Simulation summary

We ran r2SCAN+rVV10 on Mg2PdIn2 (P4/mmm) and found that its unit cell volume (Z = 4) is 403.0 Å³ and its volume per atom is 20.15 Å³.

When tetragonal ScZrAsP (P4/mmm) is calculated with r2SCAN meta-GGA, the unit cell volume (4 atoms) is 77.68 Å³ and the volume per atom is 19.42 Å³.

We ran GGA-PBEsol on CuZnO2 (P3m1) and found that its unit cell volume (Z = 1) is 46.11 Å³.

When orthorhombic RbPbI2Br (Pmmm) is calculated with optB88-vdW, the unit cell volume is 221.2 Å³ and the number of formula units Z is 1.

We ran SevenNet-l3i5 (machine-learned potential) on tetragonal Sc5Co4In (P4/mmm) and found that its unit cell volume is 168.4 Å³ and its number of atoms in the cell is 10.

When YGaPbSi (P4/mmm) is calculated with GGA-PBEsol, the unit cell volume (Z = 2) is 171.8 Å³.

We ran GGA-PBEsol on orthorhombic Ba2ZnO3 (Pnma) and found that its unit cell volume is 399.6 Å³, its number of formula units Z is 4 and its volume per atom is 16.65 Å³.

We ran r2SCAN meta-GGA on rhombohedral Sr4MgIn3 (R-3m) and found that its unit cell volume (hexagonal axes, Z = 3) is 815.1 Å³.